At the r²SCAN level, the lanthanum boride La2B5 (space group P2_1/c, #14) shows a total magnetic moment per formula unit of 0.23 μB.
According to r²SCAN, Sr4NaB3N6 (space group Im-3m, #229) has a total magnetic moment per formula unit of 0.00 μB.
At the r²SCAN level, EuSrCl2F2 (space group P4mm, #99) shows a total magnetic moment per formula unit of 7.00 μB.
At the r²SCAN level, the Fe-Al compound Fe3Al4 (space group I4/mmm, #139) shows a total magnetic moment per formula unit of 5.81 μB.
According to r²SCAN+rVV10, the lead mercury fluoride PbHg2F6 (space group I4/mmm, #139) has a total magnetic moment per formula unit of 0.00 μB.
At the rMS-RPBEl level, Fe8Zr2Si3Ge (space group Amm2, #38) (remark: another spin order may be lower) shows a total magnetic moment per formula unit of 8.02 μB.
At the r²SCAN level, the yttrium chromium molybdenum nitride YCrMoN4 (space group P2_1/m, #11) shows a total magnetic moment per formula unit of 0.00 μB.
At the r²SCAN level, the bismuth molybdenum oxide BiMo2O6 (space group C2/c, #15) shows a total magnetic moment per formula unit of 0.00 μB.
According to r²SCAN+rVV10, the barium magnesium telluride BaMgTe2 (space group P2_1/c, #14) has a total magnetic moment per formula unit of 0.00 μB.
At the r²SCAN+rVV10 level, MgSnO4H2 (space group P2_1/c, #14) shows a total magnetic moment per formula unit of 0.00 μB.
At the HSEsol level, the vanadium tungsten oxide VWO5 (space group Cc, #9) (remark: another spin order may be lower) shows a total magnetic moment per formula unit of 1.00 μB.
At the r²SCAN level, the barium iridium oxide Ba2IrO6 (space group P6_3mc, #186) shows a total magnetic moment per formula unit of 1.00 μB.
At the LAK level, the Co-Ni-Pt compound CoNi3Pt2 (space group P3m1, #156) (remark: another spin order may be lower) shows a total magnetic moment per formula unit of 4.93 μB.
According to r²SCAN, the vanadium niobium oxide V2Nb2O7 (space group C2/m, #12) (remark: another spin order may be lower) has a total magnetic moment per formula unit of 6.00 μB.
According to PBE, the strontium ruthenium oxide Sr2Ru3O10 (space group C2/m, #12) has a total magnetic moment per formula unit of 0.00 μB.
According to r²SCAN+rVV10, titanium oxybromide (space group Pmmn, #59) has a total magnetic moment per formula unit of 0.00 μB.
According to r²SCAN+U, Mn7P6O24 (space group P-1, #2) (remark: the magnetic order is undecided) has a total magnetic moment per formula unit of 21.00 μB.
According to TASK, the nickel chromium sulfide NiCr2S4 (space group C2/m, #12) (remark: other calculations of this phase find no net moment) has a total magnetic moment per formula unit of 6.30 μB.
At the PBE0 level, the calcium magnesium oxide Ca2MgO3 (space group P-3m1, #164) shows a total magnetic moment per formula unit of 0.00 μB.
According to r²SCAN+U, Sr4Fe2O9C (space group Fmm2, #42) has a total magnetic moment per formula unit of 0.00 μB.
At the r²SCAN level, MnNi4Au (space group F-43m) shows a total magnetic moment per formula unit of 6.28 μB.
According to LDA, the vanadium niobium tungsten selenide VNb2WSe8 (space group Pmm2, #25) (remark: doubtful; another spin order may be lower) has a total magnetic moment per formula unit of 1.19 μB.
According to r²SCAN+rVV10, the cesium rubidium chloride Cs2RbCl3 (space group P4/mmm, #123) has a total magnetic moment per formula unit of 0.00 μB.
According to revPBE, the Ca-Co-Ag compound Ca2CoAg (space group P4/mmm, #123) (remark: another spin order may be lower) has a total magnetic moment per formula unit of 0.88 μB.